| Crystal | Space group | System | Method | Remark | Result |
|---|---|---|---|---|---|
| tetragonal BeGe2N4Zn | I-4 | - | BEEF-vdW | - | hole mass (harmonic mean over directions) 0.503 m_e |
| monoclinic Ac4I2N2SeTe | Cm | - | r2SCAN+D3(BJ) | - | hole mass (harmonic mean over directions) 1.708 m_e; energy of mixing from Ac2NSeI and Ac2NTeI in the C2/m structure 11.35 meV/atom |
| cubic Hf5N8Sn | F-43m | - | MVS | - | hole mass (harmonic mean over directions) 0.612 m_e |
| triclinic C8H16N2O8S2 | P-1 | at 3 GPa | rVV10 | doubtful: the cell isn't fully relaxed | hole mass (harmonic mean over directions) 6.462 m_e |
| monoclinic F2O9Pb2Ti4 | C2/m | (010) in-plane biaxial strain of +1% | optB88-vdW | - | hole mass (harmonic mean over directions) 2.623 m_e |
| monoclinic C2H16Ga9N | P21 | - | rVV10 | doubtful | hole mass (harmonic mean over directions) 1.337 m_e |
| tetragonal BrCl3Cs2Ge | I4mm | - | LDA | - | hole mass (harmonic mean over directions) 0.170 m_e |
| LiIn2AsS2 | I-4m2 | - | r2SCAN | - | hole mass (harmonic mean over directions) 0.341 m_e |
| NaLi4NBr2 | R-3m | - | vdW-DF-C09 | - | hole mass (harmonic mean over directions) 1.074 m_e |